compound, space group, system, theory, remark, VBM depth below vacuum [eV]
PbZrO4, P2/c, (010) surface, r2SCAN+rVV10, -, 7.29
ZnV4O11, C2/m, (100) surface, r²SCAN, -, 8.53
CaMoO4, C2/m, "(110) surface, ending in O over O and Ca, from the bulk band edges", HSE06, -, 7.81
Cs2ThCl6, Fm-3m, "(111) surface, 18.5 Å film", r²SCAN, -, 7.40
GeBiSbSe4, -, sheet, sX-LDA, doubtful, 6.17
schafarzikite-type NiSb2O4, -, "(210) surface, 2 O (out of Ni2Sb2O4) termination above Sb (out of SbO2), Sb (out of SbO2), O, O (out of SbO2), Ni2SbO2 (out of Ni2Sb2O4) and SbO2, from the bulk band edges", HSE06, -, 7.00
Ba2MgB2S6, C2/m, "(100) surface, S termination above Ba, from the bulk band edges", HSE06, -, 5.08
ScPb2BiO6, P21/c, "(010) surface, 8.8 Å film", r²SCAN, -, 6.02